DFT results

Within r²SCAN with hybrid band edges, amorphous Y0.7B0.3O1.5/GaN (remark: a learned potential made the glass) is found to have a valence-edge offset (barrier for holes) of 1.166 eV.
Within r²SCAN with HSE06 band edges, the largely disordered La3Ni/amorphous Al2O3 interface, with 4.5 interfacial O atoms per nm² (remark: a learned potential made the glass; doubtful) is found to have a Schottky barrier Φp of 5.338 eV.
the largely disordered CaMo/amorphous ZrO2 interface, with 2 interfacial O atoms per nm² was studied in r²SCAN with HSE06 band edges (remark: a learned potential made the glass; doubtful), where its Schottky barrier Φp equals 4.392 eV.
Within r²SCAN with HSE06 band edges, the Tl3Zn/amorphous SiO2 interface (remark: a learned potential made the glass; doubtful) is found to have a Schottky barrier Φp of 5.426 eV.
largely disordered CdRe on amorphous HfO2 with 2 O/nm² between them was studied in r²SCAN with HSE06 band edges (remark: a learned potential made the glass; doubtful), where its Schottky barrier Φp equals 3.707 eV.
Within r²SCAN with hybrid band edges, amorphous Er2Mg2O5/GaN (remark: a learned potential made the glass; 4f levels left out) is found to have a valence-edge offset (barrier for holes) of 1.544 eV.
the Tl3Sn/amorphous Al2O3 interface was studied in r²SCAN with HSE06 band edges (remark: a learned potential made the glass; doubtful), where its Schottky barrier Φp equals 4.45 eV.
Within r²SCAN with hybrid band edges, amorphous SixHf1−xO2 (x = 0.7)/4H-SiC (remark: a learned potential made the glass) is found to have a valence-edge offset (barrier for holes) of 3.17 eV.
monolayer PbI2 on a RuAl (110) electrode was studied in r²SCAN+rVV10 with HSE06 band edges (remark: the sheet didn't stay whole; this method failed a lab check: a barrier's change between two contacts, against spectra), where its Schottky barrier Φp equals 2.085 eV.
Within r²SCAN with HSE06 band edges, crystalline Pt3Ta on amorphous HfSiO4 with 4.5 O/nm² between them (remark: a learned potential made the glass; doubtful) is found to have a Schottky barrier Φp of 3.114 eV.
amorphous B0.7Hf0.3O1.65 on 4H-SiC was studied in r²SCAN with hybrid band edges (remark: a learned potential made the glass), where its valence-edge offset (barrier for holes) equals 2.699 eV.
Within r²SCAN with HSE06 band edges, Ta3Si on amorphous HfO2 (remark: a learned potential made the glass; doubtful) is found to have a Schottky barrier Φp of 4.058 eV.
Na/InAlAs2 (110) was studied in r²SCAN with HSE06 band edges (remark: this method failed a lab check: a barrier's change between two contacts on one III–V crystal; this method failed a lab check: a barrier's change between two nitrides or other such compounds on Si or Ge), where its Schottky barrier Φp equals 1.16 eV.
amorphous Nb0.9Zr0.1O2.45/monolayer WSe2 was studied in r²SCAN with hybrid band edges (remark: a learned potential made the glass; this method failed its lab check), where its valence-edge offset (barrier for holes) equals 4.029 eV.
the crystalline AgTc/amorphous HfO2 interface was studied in r²SCAN with HSE06 band edges (remark: a learned potential made the glass; doubtful), where its Schottky barrier Φp equals 3.778 eV.
amorphous TixZr1−xO2 (x = 0.7)/GaN was studied in r²SCAN with hybrid band edges (remark: a learned potential made the glass), where its valence-edge offset (barrier for holes) equals 0.80 eV.